r2SCAN+rVV10 run on rhombohedral CsYTe2 [R-3m] finished: formation energy = -1.67 eV/atom
r2SCAN+rVV10 with HSE06 band edges run on stibioclaudetite (SbAsO3) [P21/c], interstitial Sb, in the growth that favours it most finished: formation energy with Fermi level at valence band top (charge -3) = 14.97 eV